First-principles data

[r2SCAN+SOC] orthorhombic W₃NbCN₃ (space group Pmm2, #25): unit cell volume = 83.05 Å³, number of formula units Z = 1, volume per atom = 10.38 Å³
[GGA-PBEsol] cubic gallium(III) antimonide: unit-cell volume (8 atoms) = 228.4 Å³
[MACE-MPA-0 (machine-learned potential)] tetragonal Cu₂Sc₂Ba₃O₅S₂ (space group I4/mmm, #139): unit-cell volume = 476.6 Å³, number of formula units Z = 2, volume per atom = 17.02 Å³
[r²SCAN] trigonal WHf₂Si₃C₆ (space group P3m1, #156): volume of the unit cell = 150.8 Å³, number of atoms in the cell = 12
[LDA] tetragonal GeSi₃ (space group P4̄m2, #115): cell volume = 163.5 Å³, number of formula units Z = 2, volume per atom = 20.44 Å³
[PET-OMAD-S (machine-learned potential)] B2 AuZn (space group Pm-3m): unit-cell volume = 30.53 Å³, number of formula units Z = 1
[r²SCAN] triclinic Lu₄Zr₃O₁₂ (lutetium zirconium oxide) (space group P1̄, #2): volume of the conventional unit cell (19 atoms) = 241.9 Å³, volume per atom = 12.73 Å³
[r²SCAN] triclinic intermetallic Mn₂FePtNi₄ (space group P1̄, #2) (remark: doubtful: it relaxed to a cell whose proportions differ from the given one's by over 8%): unit-cell volume (Z = 1) = 98.23 Å³
[r2SCAN+rVV10] Rb2Tl2Te2Se (space group C2/m): unit cell volume = 559.0 Å³, number of atoms in the cell = 14
[GGA-PBEsol] RuCuAl2 (space group R3m): unit cell volume (hexagonal axes) = 164.2 Å³, number of atoms in the cell = 12, volume per atom = 13.68 Å³
[r²SCAN] rhombohedral V₃Cr₃Ge₂ (vanadium chromium germanide) (space group R32, #155): unit cell volume (hexagonal axes) = 298.0 Å³, number of atoms in the cell = 24
[LDA] tetragonal intermetallic Ti₅FeZn₄ (space group P4/mmm, #123): conventional cell volume = 139.2 Å³, number of atoms in the cell = 10
[GGA-PBEsol] orthorhombic Lu₃YS₃O₄ (space group Amm2, #38): cell volume V (22 atoms) = 347.3 Å³
[WC] rhombohedral SnZnCTe (space group R3m, #160): cell volume (hexagonal axes) = 261.8 Å³, number of atoms in the cell = 12
[r²SCAN] MgCd2SnO4 (space group Imm2): cell volume V = 272.7 Å³, number of atoms in the cell = 16
[GGA-PBE] fluorite-type barium difluoride: conventional cell volume = 246.7 Å³, number of atoms in the cell = 12
[r2SCAN+U] Mg3VO4 (space group Pm-3m): conventional cell volume = 76.40 Å³, number of atoms in the cell = 8
[r²SCAN] cubic CuBe₂B (copper beryllium boride) (space group Fm3̄m, #225): unit cell volume (Z = 4) = 130.2 Å³
[r2SCAN+rVV10] triclinic In₂CuSe₃S (space group P1, #1): unit cell volume (7 atoms) = 174.9 Å³
[GGA-PBEsol] orthorhombic intermetallic IrCo₅Al₂ (space group Amm2, #38): volume of the unit cell = 185.3 Å³, number of atoms in the cell = 16
[r2SCAN+rVV10] trigonal NiCo₂Ge₂ (nickel cobalt germanide) (space group P3m1, #156): unit-cell volume (5 atoms) = 62.29 Å³
[r²SCAN] orthorhombic Hg₈CdZnS₄Se₆ (space group C222, #21): cell volume = 1093 Å³, number of formula units Z = 2
[r²SCAN] cubic intermetallic TiMo₃ (space group Fm3̄m, #225): cell volume V = 249.7 Å³, number of formula units Z = 4
[MACE-MPA-0 (machine-learned potential)] Zr2Si3C5 (space group R3m): cell volume (hexagonal axes) = 388.8 Å³, number of formula units Z = 3, volume per atom = 12.96 Å³
[r²SCAN] cubic Nb₆Ni₁₆Ge₇ (niobium nickel germanide) (space group Fm3̄m, #225): conventional cell volume = 1464 Å³, number of atoms in the cell = 116
[r²SCAN] LiScCu2Al4 (space group I4/mmm): volume of the unit cell (Z = 2) = 244.0 Å³
[MACE-MPA-0 (machine-learned potential)] SnGe9 (space group R3m): volume of the unit cell (hexagonal axes) = 734.3 Å³, number of formula units Z = 3
[r²SCAN] orthorhombic CsBeF₃ (cesium beryllium fluoride) (space group Pnma, #62): unit cell volume (Z = 4) = 365.2 Å³
[r²SCAN] cubic Al₃GaSb₄ (aluminum gallium antimonide) (space group P4̄3m, #215): cell volume = 234.6 Å³, number of formula units Z = 1
[r²SCAN] monoclinic TlLiMg₃O₄ (thallium lithium magnesium oxide) (space group Cm, #8): volume of the unit cell = 227.0 Å³, number of atoms in the cell = 18, volume per atom = 12.61 Å³
[PET-OMat-S (machine-learned potential)] monoclinic LiIBr₂ (space group C2/m, #12): volume of the conventional unit cell = 260.3 Å³, number of formula units Z = 2
[r²SCAN] Cu2S (space group P43212): unit cell volume = 174.7 Å³, number of formula units Z = 4